Simulation summary

* AlBa2F11V2 (space group P32): r2SCAN+U, from the elastic constants polycrystalline longitudinal sound velocity 4.41 km s⁻¹, polycrystalline shear wave velocity vs 2.25 km s⁻¹, ΘD (elastic) 308 K